DFT results

Compound  Symmetry  Functional  Result
K₂TlLaI₆  No. 146  r2SCAN+rVV10  number of electrons in occupied 4f states per La atom 0.2; barycentre of the filled part of the La 4f band referenced to the valence band edge E_v -0.87 eV; number of electrons in occupied 5p states per I atom 5.5; barycentre of the filled part of the I 5p band referenced to the valence band edge E_v -1.21 eV
Rb₃LiPu₂S₆  No. 12  r2SCAN+rVV10  number of electrons in occupied 4p states per Rb atom 6.0; barycentre of the filled part of the Rb 4p band referenced to the valence band edge E_v -10.64 eV; number of electrons in occupied 6d states per Pu atom 2.4; number of electrons in occupied 5f states per Pu atom 5.0; barycentre of the filled part of the Pu 5f band referenced to the valence band edge E_v -1.31 eV; number of electrons in occupied 3p states per S atom 4.7
LiAgPdCl6  P42nm  r2SCAN  number of electrons in occupied 4d states per Ag atom 9.7; barycentre of the filled part of the Ag 4d band referenced to the valence band edge E_v -2.35 eV; number of electrons in occupied 4d states per Pd atom 8.3; barycentre of the filled part of the Pd 4d band referenced to the valence band edge E_v -3.78 eV; number of electrons in occupied 3p states per Cl atom 5.4; barycentre of the filled part of the Cl 3p band referenced to the valence band edge E_v -2.40 eV
Ba6NiPtAu2  R3  r2SCAN  number of electrons in occupied 5p states per Ba atom 6.0; mean energy of the filled barium 5p states measured from the Fermi level -14.16 eV; number of electrons in occupied 3d states per Ni atom 9.2; mean energy of the filled nickel 3d states measured from the Fermi level -1.15 eV; number of electrons in occupied 5d states per Pt atom 9.5; mean energy of the filled platinum 5d states measured from the Fermi level -2.81 eV